Simulation summary

## AlCuNi [Cm, no. 8]
PET-OMat-S (machine-learned potential) results
unit cell volume (Z = 4): 146.6 Å³

## Mn$_{2}$Ho$_{3}$Te$_{3}$Se$_{4}$ [P6$_{3}$, no. 173]
PBE results
conventional cell volume (Z = 2): 624.5 Å³

## In$_{4}$NAs$_{2}$Sb [P3m1, no. 156]
BEEF-vdW results
conventional cell volume: 225.4 Å³
number of atoms in the cell: 8

## BaCu2ZrS4 [P2221]
r2SCAN+rVV10 results
cell volume (Z = 2): 397.4 Å³

## LaGa2Ge2 [P-3m1]
LDA results
cell volume (5 atoms): 108.4 Å³

## NaLi2VO4 [Pmn21]
PBE+U results
cell volume V: 195.0 Å³
number of formula units Z: 2

## RhCoNb$_{2}$ [C2/m, no. 12]
PBEsol results
unit cell volume: 233.7 Å³
number of atoms in the cell: 16

## Ir$_{2}$MnHf$_{3}$ [P4/mmm, no. 123]
PBEsol results
cell volume (6 atoms): 98.59 Å³

## NiIr$_{2}$ [Cmmm, no. 65]
PBEsol results
cell volume V (12 atoms): 156.0 Å³

## AlNiAu$_{2}$ [P4/mmm, no. 123]
r2SCAN results
unit cell volume (4 atoms): 58.92 Å³

## BrGeLaO₂ [#107]
PBEsol results
cell volume V (10 atoms): 183.9 Å³

## Ga$_{5}$YLa$_{4}$ [P4/mmm, no. 123]
PET-OMat-S (machine-learned potential) results
conventional cell volume: 260.9 Å³
number of atoms in the cell: 10

## PtAgNaF$_{6}$ [P312, no. 149]
M06-SX results
unit cell volume (Z = 1): 133.8 Å³

## SnRb$_{2}$BrCl$_{3}$I$_{2}$ [Fmm2, no. 42]
SevenNet-0 (machine-learned potential) results
unit-cell volume: 1368 Å³
number of atoms in the cell: 36

## Ti$_{2}$S$_{3}$Se [P3m1, no. 156]
r2SCAN+D3(BJ) results
cell volume V: 117.2 Å³
number of formula units Z: 1

## Li$_{3}$SbTe$_{3}$S [R3m, no. 160]
PBEsol results
unit-cell volume (hexagonal axes, Z = 3): 792.9 Å³

## TaVO$_{4}$ [I$\bar{4}$m2, no. 119]
LAK results
unit cell volume (12 atoms): 149.5 Å³

## V$_{4}$N$_{3}$ [I4/mmm, no. 139]
r2SCAN results
cell volume V (14 atoms): 131.8 Å³

## Sc2GaAlO6 [Cm]
MACE-MPA-0 (machine-learned potential) results
volume of the unit cell: 221.1 Å³
number of atoms in the cell: 20

## CrAg$_{2}$O$_{2}$ [P$\bar{3}$m1, no. 164]
CHGNet 0.3.0 (machine-learned potential) results
cell volume (5 atoms): 68.82 Å³

## Cs2NaCrF6 [Fm-3m]
PBE results
volume of the unit cell (Z = 4): 688.9 Å³

## Ni$_{2}$ZrMg$_{2}$ [I4/mmm, no. 139]
r2SCAN results
unit cell volume (10 atoms): 168.8 Å³

## Zn$_{3}$Mg$_{2}$SSe$_{4}$ [Cm, no. 8]
r2SCAN results
unit-cell volume: 468.4 Å³
number of formula units Z: 2

## AlCuNiCo [P4mm, no. 99]
PBEsol results
unit-cell volume (4 atoms): 45.98 Å³